r2SCAN run on Y2MgSe4 [No. 227] finished: B0 = 56 GPa
r²SCAN+rVV10 run on Sr2CuAuSb2 [No. 187] finished: B0 = 56 GPa
r2SCAN run on LuYMn4 [No. 216] finished: B0 = 58 GPa
r²SCAN+U run on LiCdMoF6 [No. 163] finished: B0 = 72 GPa
r2SCAN run on Sr5Ta4O15 [No. 164] finished: B0 = 137 GPa
MACE-MPA-0 (machine-learned potential) run on CsGa5S8 [No. 12] (remark: doubtful: it relaxed to a cell whose proportions differ from the given one's by over 8%) finished: B0 = 14 GPa
r²SCAN+U run on Ti4O7 [No. 1] finished: B0 = 187 GPa
GFN1-xTB (tight binding) run on ScB6As7 [No. 146] finished: B0 = 148 GPa
r2SCAN run on Li2ReO3 [R-3c] finished: B0 = 173 GPa
r²SCAN+rVV10 run on Hg2CdSeS2 [No. 36] finished: B0 = 59 GPa
r2SCAN run on CaCuAuGe2 [I-4m2] finished: B0 = 86 GPa
r2SCAN run on MgZrBi [No. 129] finished: B0 = 67 GPa